With DFT (r2SCAN), we obtain for ScRuB2 in Pnma, No. 62 an electronic density of states at the Fermi level N(EF) of 0.50 per eV per atom.
With DFT (r2SCAN), we obtain for ZrNiRuAl in F-43m an electronic density of states at the Fermi level N(EF) of 0.56 per eV per atom.